Mg2CrRh9 [P4/mmm]; r2SCAN+SOC; magnetocrystalline anisotropy energy per unit volume: 0.12 MJ/m³; magnetocrystalline anisotropy energy: 0.12 meV per magnetic atom